Q: What does DFT (PBEsol) give for Y2InCu3 [P4mm]?
A: The formation energy is -0.19 eV per atom.

Task: estimate the DFT (PBEsol) result for Sc3Fe2Mn6Ni [R-3m].
Answer: formation energy -0.13 eV per atom

Q: What does DFT (PBEsol) give for Ti2V2C3 [R-3m]?
A: The formation energy is -0.74 eV per atom.

Task: estimate the r2SCAN meta-GGA result for SrNi2RhGa4 [R-3m].
Answer: formation energy -0.49 eV per atom

Q: What does PBE0 give for Sb5O7I [P21/c]?
A: The formation energy is -1.21 eV per atom.

Task: estimate the r2SCAN meta-GGA result for LaY2Ni [Pnma].
Answer: formation energy -0.19 eV per atom

Q: What does r2SCAN+rVV10 give for a random alloy of PdSSe [Pbca]?
A: The formation energy is -0.32 eV per atom.

Task: estimate the r2SCAN meta-GGA result for TiTa2C2 [C2/c].
Answer: formation energy -0.78 eV per atom

Task: estimate the HSE06 hybrid DFT result for RuPdGaAl [F-43m].
Answer: formation energy -0.80 eV per atom

Task: estimate the r2SCAN meta-GGA result for ZrTiNb4 [P2/m].
Answer: formation energy 0.07 eV per atom

Task: estimate the r2SCAN+rVV10 result for TiHSeBr [R3m].
Answer: formation energy -1.04 eV per atom

Task: estimate the r2SCAN meta-GGA result for Zn2ZrF8 [C2/m].
Answer: formation energy -3.18 eV per atom

Q: What does r2SCAN meta-GGA give for Y4GaGeN [Cmcm]?
A: The formation energy is -1.07 eV per atom.

Task: estimate the r2SCAN meta-GGA result for YScAg2Ge2 [P3m1].
Answer: formation energy -0.60 eV per atom

Task: estimate the optB88-vdW result for Co6SiGe2 [P-62m].
Answer: formation energy -0.14 eV per atom

Task: estimate the PET-OMat-S (machine-learned potential) result for V2RhNi [P4/mmm].
Answer: formation energy -0.24 eV per atom

Task: estimate the r2SCAN+rVV10 result for Fr2Li2P2Se6 [C2/m].
Answer: formation energy -0.89 eV per atom

Task: estimate the r2SCAN meta-GGA result for CsTlTaSI5 [Imm2].
Answer: formation energy -1.07 eV per atom

Task: estimate the r2SCAN meta-GGA result for LaSc5In6 [Immm].
Answer: formation energy -0.50 eV per atom

Q: What does HSEsol give for ZnSc2Se4 [Fd-3m]?
A: The formation energy is -1.64 eV per atom.

Task: estimate the DFT (PBEsol) result for BaMg2P2 [I4/mmm].
Answer: formation energy -0.93 eV per atom

Task: estimate the r2SCAN meta-GGA result for Zn2Pd3O8 [C2/m].
Answer: formation energy -0.83 eV per atom

Task: estimate the r2SCAN+rVV10 result for TiMoTe3F [P3m1].
Answer: formation energy -1.00 eV per atom

Q: What does PET-MAD (a learned potential that was trained on r2SCAN), at its own relaxed structure and not DFT's give for rutile TiO2 [P42/mnm]?
A: The formation energy is -3.32 eV per atom.
As measured, it has a formation enthalpy of -225.7 kcal/mol (rutile).